First-principles data

| crystal | space group | system | functional | result |
|---|---|---|---|---|
| C18H20Li2O12 | #2 | - | r²SCAN+rVV10 | elastic stiffness C45 -0.7 GPa; elastic stiffness C46 -3.6 GPa; elastic stiffness C56 0.4 GPa |
| PaPt2Al | #194 | (10-12) face | r2SCAN meta-GGA | surface energy γ 1.7 J/m^2 |
| BePb3S2Te2 | #160 | - | HSE06 hybrid DFT | computed Eg^dir 1.256 eV |
| La4SiSeS2 | #10 | - | r²SCAN+rVV10 | resistivity–mean free path product along the worst axis 23.9 ×10⁻¹⁶ Ω m² |
| rock salt ThGe | - | - | r2SCAN meta-GGA | thorium 6d occupation number per atom 2.7; occupied Th 6d band center relative to the Fermi level -1.95 eV; thorium 5f occupation number per atom 0.4; occupied Th 5f band center relative to the Fermi level -1.17 eV; germanium 4s occupation number per atom 1.3; occupied Ge 4s band center relative to the Fermi level -7.67 eV |
| C10H11NO4 | #2 | - | r²SCAN+rVV10 shifted to the HSE06 gap | refractive index n for 589 nm light polarised nearly normal to the b–c plane 1.52; index of refraction at 40° to the b-axis for a wavelength of 589 nm 1.90; n at 589 nm along the indicatrix axis 46° from the crystallographic c axis 1.99 |
| Tb3CoGaS7 | #173 | - | r2SCAN meta-GGA | hole eff. mass (ab plane) 11 m0; effective hole mass along the crystallographic c axis 2.4 m0 |
| TiTaNbIr | #216 | (110) face, 6.7 Å film | r²SCAN+SOC | DOS near EF (about ±0.2 eV) 1.039 states/eV per atom |
| Mg3In2Al | #65 | - | r2SCAN meta-GGA | reflectance at 450 nm 86 %; reflectance at 550 nm 83 %; reflectance at 633 nm 82 %; reflectance at 650 nm 81 % |
| nickel orthovanadate (Ni3V2O8) | #64 | - | r²SCAN+U | bulk-to-shear modulus ratio 2.01; longitudinal sound velocity 6.98 km/s; speed of sound (transverse waves) 3.82 km/s; vm 4.26 km/s; Debye temp. 575 K; κ_min 1.7 W/(m·K) |
| ZnFeP2O7 | P-1 | - | r²SCAN+U | ω_max 1229 cm^-1; maximum ωLO(Γ) 1229 cm^-1; average phonon frequency ⟨ω⟩ 482 cm^-1; Debye characteristic temperature from the first moment of the phonon spectrum 924 K; largest phonon band gap 203 cm^-1; energy of zero-point lattice vibrations 89.6 meV atom⁻¹ |
| Lu2O3 | R-3c | - | r2SCAN meta-GGA | u_rms of Lu along c at 298 K 0.066 Å; rms thermal displacement of Lu atoms normal to the c axis at 298 K 0.062 Å; u_rms of O along c at 298 K 0.080 Å; rms thermal displacement of O atoms normal to the c axis at 298 K 0.073 Å |